First-principles data

* CrSeCl (No. 156): r2SCAN+rVV10 distance between the nearest chromium and selenium atoms 2.46 Å, distance between the nearest chromium and chlorine atoms 2.49 Å
* GdOs2Al2B (No. 123): DFT-r2SCAN distance between the nearest osmium and boron atoms 2.10 Å, distance between the nearest osmium and aluminum atoms 2.54 Å, distance between the nearest gadolinium and boron atoms 2.74 Å
* K2CaYbP2 (No. 115): r2SCAN+rVV10 distance between the nearest calcium and phosphorus atoms 2.84 Å, distance between the nearest ytterbium and phosphorus atoms 2.84 Å, distance between the nearest potassium and phosphorus atoms 3.23 Å
* ZrNiAs (No. 62): DFT-r2SCAN distance between the nearest nickel and arsenic atoms 2.36 Å, distance between the nearest zirconium and arsenic atoms 2.77 Å
* YSc3Ni2 (No. 26): DFT-r2SCAN distance between the nearest scandium and nickel atoms 2.53 Å, distance between the nearest yttrium and nickel atoms 2.82 Å
* Sr15Ca4Mg (No. 123): DFT-r2SCAN distance between the nearest strontium and magnesium atoms 3.97 Å, minimum Sr–Sr interatomic distance 3.97 Å, distance between the nearest strontium and calcium atoms 4.20 Å
* CuHgSCl (No. 55): r2SCAN+rVV10 distance between the nearest copper and sulfur atoms 2.22 Å, distance between the nearest copper and chlorine atoms 2.26 Å, distance between the nearest mercury and sulfur atoms 2.39 Å
* Ba2Ag6Zn3 (No. 189): DFT-r2SCAN distance between the nearest silver and zinc atoms 2.64 Å, distance between the nearest barium and silver atoms 3.40 Å
* Hf4Co2In3Ga2 (No. 10): DFT-r2SCAN distance between the nearest cobalt and gallium atoms 2.58 Å, distance between the nearest hafnium and cobalt atoms 2.60 Å, distance between the nearest cobalt and indium atoms 2.78 Å, distance between the nearest indium and gallium atoms 2.87 Å
* CaAgAl (No. 74): DFT-r2SCAN minimum Al–Al interatomic distance 2.79 Å, distance between the nearest silver and aluminum atoms 2.81 Å, distance between the nearest calcium and aluminum atoms 3.26 Å
* HfAuZn2 (No. 123): DFT-r2SCAN distance between the nearest hafnium and gold atoms 2.84 Å, minimum Zn–Zn interatomic distance 2.84 Å
* Ba2YGaS5 (Cmc21): r2SCAN+rVV10 distance between the nearest gallium and sulfur atoms 2.22 Å, distance between the nearest yttrium and sulfur atoms 2.62 Å, distance between the nearest barium and sulfur atoms 3.10 Å